sodium hexafluoroaluminate (Na₃AlF₆) (No. 162), no spin by r2SCAN+rVV10 -> density 2.33 g/cm3, E_coh 4.61 eV atom⁻¹; vs lab value: Na3AlF6 (cryolite, P21/c): density = 3 g/cm³ (specific gravity)
Al₂Li₆GeO₈ (No. 2) by r²SCAN -> density 2.88 g/cm3, decomposition energy ΔE_d (compound minus competing phases) 43 meV per atom, E_coh 5.02 eV atom⁻¹
cubic lanthanum titanium trioxide by GGA-PBE -> density 6.31 g/cm3, decomposition energy ΔE_d (compound minus competing phases) 57 meV per atom, E_coh 6.95 eV atom⁻¹, N(E_F) 0.43 per eV per atom
Cs6PdPt2 (P-62m) by GGA-PBE -> density 5.54 g/cm3, E_coh 2.11 eV atom⁻¹